We ran DFT-PBEsol on orthorhombic YScBN$_{3}$ (Imm2, #44) and found that its volume of the conventional unit cell is 139.2 Å³, its number of formula units Z is 2 and its volume per atom is 11.60 Å³.

We ran DFT-PBEsol on SiI4 (Pa-3) and found that its volume of the conventional unit cell is 1693 Å³, its number of formula units Z is 8 and its volume per atom is 42.33 Å³.

When rhombohedral CsRbBr$_{2}$F$_{4}$ (R$\bar{3}$m, #166) is calculated with DFT (LDA) (remark: doubtful: it relaxed to a cell whose proportions differ from the given one's by over 8%), the cell volume (hexagonal axes) is 458.4 Å³, the number of atoms in the cell is 24 and the volume per atom is 19.10 Å³.

We ran PET-MAD-S 1.6 (machine-learned potential) on rhombohedral Ca$_{2}$Rh$_{3}$Zn (R$\bar{3}$m, #166) and found that its unit cell volume (hexagonal axes, Z = 3) is 317.5 Å³.

We ran revTPSS on tetragonal Cu$_{3}$Pt (I4/mmm, #139) and found that its volume of the conventional unit cell (Z = 2) is 98.68 Å³.

When orthorhombic Sc$_{2}$Pd$_{3}$Pt$_{3}$ (Pmmm, #47) is calculated with DFT-r2SCAN, the volume of the unit cell (8 atoms) is 125.8 Å³ and the volume per atom is 15.72 Å³.

We ran DFT-PBEsol on L10 AuCu (P4/mmm, #123) and found that its volume of the conventional unit cell (Z = 1) is 28.35 Å³.

We ran PET-MAD-S 1.6 (machine-learned potential) on monoclinic Rb$_{2}$Be$_{8}$AsP$_{5}$ (P2/m, #10) and found that its unit cell volume (16 atoms) is 263.6 Å³ and its volume per atom is 16.48 Å³.

We ran DFT-HSE06 on hexagonal NaBeSb (P6$_{3}$/mmc, #194) and found that its unit cell volume (Z = 2) is 138.4 Å³ and its volume per atom is 23.07 Å³.

We ran DFT-r2SCAN on orthorhombic CaYO(BO$_{3}$) (Pnma, #62) and found that its unit-cell volume is 359.0 Å³ and its number of formula units Z is 4.

We ran PET-OMAD-S (machine-learned potential) on tetragonal Cd$_{3}$Be$_{2}$S$_{3}$Te$_{2}$ (I$\bar{4}$m2, #119) and found that its volume of the conventional unit cell (Z = 2) is 469.3 Å³ and its volume per atom is 23.47 Å³.

When 1H-CaAlSi is calculated with MACE-MPA-0 (machine-learned potential), the unit cell volume is 67.09 Å³, the number of atoms in the cell is 3 and the volume per atom is 22.36 Å³.

When monoclinic MgZn$_{5}$Ti$_{12}$O$_{30}$ (Pm, #6) is calculated with DFT-r2SCAN, the cell volume V is 548.6 Å³ and the number of formula units Z is 1.

We ran DFT-r2SCAN on hexagonal ZnMoN$_{2}$ (P6$_{3}$/mmc, #194) and found that its unit-cell volume is 78.53 Å³ and its number of formula units Z is 2.

When Ta3C2 (R-3c) is calculated with PET-OMAD-S (machine-learned potential), the volume of the conventional unit cell (hexagonal axes) is 377.7 Å³ and the number of formula units Z is 6.

When orthorhombic Rb$_{2}$Cu$_{2}$SSe (Amm2, #38) is calculated with DFT-r2SCAN, the volume of the unit cell is 378.2 Å³ and the number of formula units Z is 2.

We ran DFT-PBEsol on orthorhombic Na$_{2}$Ag$_{2}$Al (Immm, #71) and found that its volume of the unit cell is 226.4 Å³, its number of formula units Z is 2 and its volume per atom is 22.64 Å³.

When monoclinic InSb$_{2}$Se$_{4}$Br (C2/m, #12) is calculated with rev-vdW-DF2, the unit cell volume is 887.7 Å³ and the number of atoms in the cell is 32.

When monoclinic NaGe(CO$_{3}$)(PO$_{4}$) (P2$_{1}$/m, #11) is calculated with DFT-r2SCAN, the cell volume is 266.9 Å³ and the number of formula units Z is 2.

We ran MACE-MPA-0 (machine-learned potential) on orthorhombic CoSi (Immm, #71) and found that its cell volume is 90.61 Å³ and its number of formula units Z is 4.

We ran DFT-r2SCAN on tetragonal InSnTe$_{2}$ (I4$_{1}$/amd, #141) and found that its unit cell volume (Z = 4) is 499.2 Å³.

When tetragonal SnZnO$_{2}$ (P4mm, #99) is calculated with PBE+D3(BJ), the cell volume (4 atoms) is 67.26 Å³.

We ran DFT-r2SCAN on tetragonal CaRhSi (P4/nmm, #129) and found that its unit cell volume is 117.1 Å³ and its number of formula units Z is 2.

When WFe5Al4 (P4/mmm) is calculated with DFT-r2SCAN (remark: doubtful: it relaxed to a cell whose proportions differ from the given one's by over 8%), the unit-cell volume (10 atoms) is 128.0 Å³.